DFT results

| crystal | symmetry | functional | result |
|---|---|---|---|
| TlAuYLi | F$\bar{4}$3m | GGA-PBEsol | unit cell volume (16 atoms) 316.2 Å³ |
| Si$_6$Ge$_5$C | C2 | PET-OMat-S (machine-learned potential) | unit cell volume 467.3 Å³; number of formula units Z 2; volume per atom 19.47 Å³ |
| La$_4$PTe$_3$ | R$\bar{3}$m | r2SCAN+rVV10 | unit-cell volume (hexagonal axes, Z = 3) 770.4 Å³ |
| C$_4$H$_5$BrN$_2$O | P$\bar{1}$ | r2SCAN+D3(BJ) | cell volume 282.9 Å³; number of atoms in the cell 26; volume per atom 10.88 Å³ |
| Ga2ZrO5 | Cmcm | r²SCAN | cell volume V 386.6 Å³; number of atoms in the cell 32 |
| La2PdSi | Amm2 | GGA-PBEsol | volume of the unit cell 198.3 Å³; number of formula units Z 2 |
| ordered Mg$_{0.4}$Hg$_{0.2}$Zn$_{0.4}$Te | R3m | PET-OMAD-S (machine-learned potential) | volume of the conventional unit cell (hexagonal axes) 941.7 Å³; number of atoms in the cell 30 |
| ordered Mg$_{0.75}$Cd$_{0.25}$O | Imm2 | r²SCAN | unit cell volume 194.7 Å³; number of atoms in the cell 16 |
| Ir$_5$Pt$_3$Si$_8$ | Cm | GGA-PBE | unit-cell volume (Z = 2) 474.0 Å³ |
| LiGe$_2$O$_6$As | C2/c | r²SCAN | volume of the conventional unit cell (40 atoms) 466.0 Å³ |
| Fe$_8$CoBe$_3$O$_{16}$ | P$\bar{4}$m2 | PBE+U | unit cell volume 278.6 Å³; number of formula units Z 1; volume per atom 9.950 Å³ |
| potassium hexafluoroplumbate | P$\bar{3}$m1 | LDA | cell volume V 130.0 Å³; number of atoms in the cell 9 |
| Pb$_3$SnTe$_4$ | Pm$\bar{3}$m | PET-OMAD-S (machine-learned potential) | unit cell volume 263.0 Å³; number of formula units Z 1 |
| Ga2SbP | I-42d | HSE | conventional cell volume 387.7 Å³; number of formula units Z 4 |
| Sc$_2$Te$_2$S | R$\bar{3}$m | HSE06+D3 | cell volume V (hexagonal axes) 392.4 Å³; number of atoms in the cell 15; volume per atom 26.16 Å³ |
| In2Ga3P3S3 | Pmm2 | HSE | volume of the conventional unit cell 257.3 Å³; number of formula units Z 1; volume per atom 23.39 Å³ |